DFT results

TaNi3Pt4 (space group I4/mmm) by DFT (r2SCAN) → avg. Bader charge (Ta) 1.80 e, avg. Bader charge (Ni) 0.26 e, avg. Bader charge (Pt) -0.64 e
Rb3Y(AsO4)2 (space group P-3m1, no. 164) by DFT (r2SCAN) → avg. Bader charge (Rb) 0.87 e, avg. Bader charge (Y) 2.32 e, avg. Bader charge (As) 2.81 e, avg. Bader charge (O) -1.32 e
VCrB4 (space group I-4m2, no. 119) by DFT (r2SCAN) → avg. Bader charge (V) 1.32 e, avg. Bader charge (Cr) 1.13 e, avg. Bader charge (B) -0.61 e
Hf4AuAlN2 (space group P-6m2, no. 187) by DFT (r2SCAN) → avg. Bader charge (Hf) 1.59 e, avg. Bader charge (Au) -1.51 e, avg. Bader charge (Al) -0.87 e, avg. Bader charge (N) -2.00 e
Cs2LiBiF6 (space group Fm-3m, no. 225) by DFT (r2SCAN) → avg. Bader charge (Cs) 0.91 e, avg. Bader charge (Li) 0.93 e, avg. Bader charge (Bi) 2.18 e, avg. Bader charge (F) -0.82 e
CsTlCuCl6 (space group C2) by r2SCAN+U+rVV10 → avg. Bader charge (Cs) 0.90 e, avg. Bader charge (Tl) 1.40 e, avg. Bader charge (Cu) 1.03 e, avg. Bader charge (Cl) -0.56 e
Sc2Rh2Zn15 (space group R-3m, no. 166) by DFT (r2SCAN) → avg. Bader charge (Sc) 1.58 e, avg. Bader charge (Rh) -0.79 e, avg. Bader charge (Zn) -0.11 e
Fe2Pd6Cu (space group Fmmm, no. 69) by DFT (r2SCAN) → avg. Bader charge (Fe) 0.82 e, avg. Bader charge (Pd) -0.30 e, avg. Bader charge (Cu) 0.17 e
Pb2(CO3)F2 (space group Pbcn, no. 60) by DFT (r2SCAN) → avg. Bader charge (Pb) 1.57 e, avg. Bader charge (C) 2.33 e, avg. Bader charge (O) -1.29 e, avg. Bader charge (F) -0.80 e
V11CrB8 (space group P2/m, no. 10) by DFT (r2SCAN) → avg. Bader charge (V) 0.93 e, avg. Bader charge (Cr) 0.26 e, avg. Bader charge (B) -1.30 e
HfPt2Cu (space group P4/mmm, no. 123) by DFT (r2SCAN) → avg. Bader charge (Hf) 1.93 e, avg. Bader charge (Pt) -1.06 e, avg. Bader charge (Cu) 0.19 e
Fe3Ni3Si2 (space group Pmmm) by DFT (r2SCAN) → avg. Bader charge (Fe) 0.26 e, avg. Bader charge (Ni) -0.31 e, avg. Bader charge (Si) 0.07 e
AcCrO4 (space group I41/amd) by r2SCAN+U → avg. Bader charge (Cr) 2.12 e, avg. Bader charge (Ac) 2.38 e, avg. Bader charge (O) -1.12 e
Sr2Rh3AgSn4 (space group P-4m2, no. 115) by DFT (r2SCAN) → avg. Bader charge (Sr) 1.42 e, avg. Bader charge (Rh) -1.01 e, avg. Bader charge (Ag) -0.46 e, avg. Bader charge (Sn) 0.16 e
triclinic copper(II) tungstate (space group P-1, no. 2) by DFT (r2SCAN) → avg. Bader charge (Cu) 1.31 e, avg. Bader charge (W) 3.09 e, avg. Bader charge (O) -1.10 e
Mg2GaSn3 (space group P4/mmm, no. 123) by DFT (r2SCAN) → avg. Bader charge (Mg) 1.48 e, avg. Bader charge (Ga) -0.18 e, avg. Bader charge (Sn) -0.92 e
Na3(CO3)2 (space group Pnnm, no. 58) by DFT (r2SCAN) → avg. Bader charge (Na) 0.90 e, avg. Bader charge (C) 2.39 e, avg. Bader charge (O) -1.24 e
Pd3SbAs (space group C2/m, no. 12) by DFT (r2SCAN) → avg. Bader charge (Pd) -0.19 e, avg. Bader charge (Sb) 0.51 e, avg. Bader charge (As) 0.07 e
La8As4Se3 (space group C2/m, no. 12) by r2SCAN+rVV10 → avg. Bader charge (La) 1.48 e, avg. Bader charge (As) -1.79 e, avg. Bader charge (Se) -1.48 e
PbAl2Se2S2 (space group Cccm) by r2SCAN+rVV10 → avg. Bader charge (Pb) 1.15 e, avg. Bader charge (Al) 2.29 e, avg. Bader charge (Se) -1.38 e, avg. Bader charge (S) -1.49 e
TlSc2IO8 (space group Cmmm, no. 65) by DFT (r2SCAN) → avg. Bader charge (Tl) 1.70 e, avg. Bader charge (Sc) 2.16 e, avg. Bader charge (I) 3.73 e, avg. Bader charge (O) -1.22 e
C12H14N10O (space group P-1, no. 2) by r2SCAN+rVV10 → avg. Bader charge (C) 0.75 e, avg. Bader charge (H) 0.38 e, avg. Bader charge (O) -1.24 e, avg. Bader charge (N) -1.31 e
PdSb4 (space group P21/c, no. 14) by r2SCAN+rVV10 → avg. Bader charge (Pd) -0.45 e, avg. Bader charge (Sb) 0.11 e
YNi2RuB (space group P4/mmm) by DFT (r2SCAN) → avg. Bader charge (Y) 1.66 e, avg. Bader charge (Ni) -0.29 e, avg. Bader charge (Ru) -0.65 e, avg. Bader charge (B) -0.43 e
CoPO4 (cobalt(III) phosphate) (space group Pnma, no. 62) by r2SCAN+U → avg. Bader charge (Co) 1.85 e, avg. Bader charge (P) 3.88 e, avg. Bader charge (O) -1.43 e
HfRh6Sb (space group P4/mmm, no. 123) by DFT (r2SCAN) → avg. Bader charge (Hf) 1.80 e, avg. Bader charge (Rh) -0.42 e, avg. Bader charge (Sb) 0.73 e
LiCe2NiS5 (space group Cmc21, no. 36) by DFT (r2SCAN) → avg. Bader charge (Li) 0.90 e, avg. Bader charge (Ce) 1.94 e, avg. Bader charge (Ni) 0.73 e, avg. Bader charge (S) -1.10 e
C18H10FeN6Pd (space group Pnnm, no. 58) by r2SCAN+rVV10 → avg. Bader charge (Fe) 1.40 e, avg. Bader charge (Pd) 0.66 e, avg. Bader charge (C) 0.28 e, avg. Bader charge (N) -1.38 e
Cs2AgTaSe4 (space group Fddd) by r2SCAN+rVV10 → avg. Bader charge (Cs) 0.81 e, avg. Bader charge (Ag) 0.22 e, avg. Bader charge (Ta) 1.79 e, avg. Bader charge (Se) -0.91 e
CdMnIn4Se8 (space group P-4, no. 81) by r2SCAN+rVV10 → avg. Bader charge (Cd) 0.77 e, avg. Bader charge (Mn) 1.12 e, avg. Bader charge (In) 1.12 e, avg. Bader charge (Se) -0.80 e
AgCrSnCl6 (space group P312, no. 149) by r2SCAN+U+rVV10 → avg. Bader charge (Ag) 0.63 e, avg. Bader charge (Cr) 1.66 e, avg. Bader charge (Sn) 1.41 e, avg. Bader charge (Cl) -0.62 e
Cs2I4O11 (space group P21/c) by DFT (r2SCAN) → avg. Bader charge (Cs) 0.92 e, avg. Bader charge (I) 2.68 e, avg. Bader charge (O) -1.14 e